First-principles data

crystal; symmetry; case; theory; result
MgIrCoAl; F-43m; (110) surface, 4.2 Å film; PBEsol+DMFT; "largest lasting moment of a d shell in the paramagnet 1.188 μB; largest instantaneous moment of a d shell 1.643 μB; mass enhancement of the quasiparticles 3.207"
SrPtSb2; P21/m, monoclinic; -; r2SCAN+rVV10; "elastic constant (C44) 17.5 GPa; elastic constant (C55) 26.7 GPa; elastic constant (C66) 21.3 GPa; elastic constant (C15) -0.3 GPa; elastic constant (C25) 0.5 GPa; elastic constant (C35) 1.1 GPa"
CuPd4Se8; R-3m; -; r²SCAN; "interband ε2 (0.5 eV) 34; interband ε2 (0.75 eV) 31; interband ε2 (1 eV) 16; interband ε2 (1.25 eV) 29; interband ε2 (1.5 eV) 34; interband ε2 (2 eV) 21"
La3RhAg2; Cmmm; -; r²SCAN; "colour CIELAB (L*) 77; colour CIELAB (a*) -5; colour CIELAB (b*) 1; colour CIELAB (C*) 5"